First-principles data

compound; space group; system; method; remark; result
monoclinic Pb2As3O6Br; P21/m, No. 11; T/K = 300; r2SCAN; -; "phonon frequency below which 50% of the heat is carried for a grain size of 100 nm 69 1/cm; phonon frequency below which 90% of the heat is carried for a grain size of 100 nm 486 1/cm"
HgCrSbCl6; P312; -; r²SCAN+U+rVV10; -; average electron effective mass 14.00 m₀
non-crystalline Ga17.9Zn14.4W6.6O61.1; -; -; r²SCAN+rVV10; "a learned potential made the glass; this method failed its lab check; its conductivities tend to be low"; Allen–Feldman κ at 600 K 0.763 W/m-K
monoclinic Ba2Cu2S3(310); C2/m, No. 12; -; r2SCAN; -; γ_surf 0.33 J/m²
cubic WMnFe4; F-43m, No. 216; -; r2SCAN; -; "average net Bader charge per W atom 0.21 e; average net Bader charge per Mn atom 0.52 e; average net Bader charge per Fe atom -0.18 e"
tetragonal Ni4Rh4Pt; I4/mmm, No. 139; -; r²SCAN + SOC; -; "magnetocrystalline anisotropy K 3.11 MJ/m³; E_MCA 0.28 meV per magnetic atom; magnetocrystalline anisotropy field μ₀H_A 10 T; κ (magnetic hardness) 2.58; BH_max limit 117 kJ/m³; spin magnetization 0.77 T"
SbTeI; C2/m; at 600 K; r²SCAN+rVV10; -; "cubic force at classical thermal amplitudes (% of harmonic) 27; 100 × τ_4ph⁻¹/τ_total⁻¹ for heat-carrying modes 20; percentage contribution of tunneling to thermal conductivity 15"
Cs2RbUF8; I-4m2; -; HSE06; -; calculated smallest direct gap 3.39 eV